Within HSE, Hf2Nb2CN2 in Imm2 is found to have a unit cell volume (14 atoms) of 178.3 Å³.
Within LAK, HfSnO4 in Cmmm is found to have a unit cell volume of 149.4 Å³ and a number of atoms in the cell of 12.
Within PET-MAD-S 1.6 (machine-learned potential), HfNb2CN2 in Imm2 is found to have a unit cell volume of 135.9 Å³ and a number of atoms in the cell of 12.
CH5NO2 in Pc was studied in rVV10, where its unit cell volume equals 157.7 Å³ and its number of atoms in the cell equals 18.
Within SevenNet-l3i5 (machine-learned potential), HfTaCN in P3m1 is found to have a unit cell volume (Z = 1) of 46.54 Å³ and a volume per atom of 11.64 Å³.
Within r2SCAN-L, MnInAl2 in I4/mmm is found to have a unit cell volume of 127.8 Å³ and a number of atoms in the cell of 8.
Within GGA-PBE, Hf5TaTe2S in Amm2 is found to have a unit cell volume (Z = 2) of 364.0 Å³.
Sc3Rh2In3 in P-62m was studied in MS2, where its unit cell volume equals 156.0 Å³, its number of formula units Z equals 1 and its volume per atom equals 19.50 Å³.
AlB2-type yttrium disilicide was studied in r2SCAN-L, where its unit cell volume (3 atoms) equals 56.97 Å³.
Within revTPSS, CrP2 (chromium diphosphide) in C2/m is found to have a unit cell volume of 147.5 Å³ and a number of formula units Z of 4.
wurtzite indium monoarsenide in P6_3mc was studied in LDA, where its unit cell volume (4 atoms) equals 110.5 Å³ and its volume per atom equals 27.63 Å³.
InTi8Sn7F48 in P4/mmm was studied in r²SCAN, where its unit cell volume (Z = 2) equals 2486 Å³ and its volume per atom equals 19.42 Å³.
Within PBE+D3(BJ), VReS4 in P-6m2 is found to have a unit cell volume (6 atoms) of 97.00 Å³.
Within r2SCAN+rVV10, NaAg2Br3 in I4/mmm is found to have a unit cell volume (12 atoms) of 289.3 Å³ and a volume per atom of 24.11 Å³.
Ba4AsS3 in Pm-3m was studied in GGA-PBEsol, where its unit cell volume equals 260.5 Å³ and its number of atoms in the cell equals 8.
Ba2TeSe in P4/mmm was studied in GGA-PBEsol, where its unit cell volume equals 133.9 Å³ and its number of formula units Z equals 1.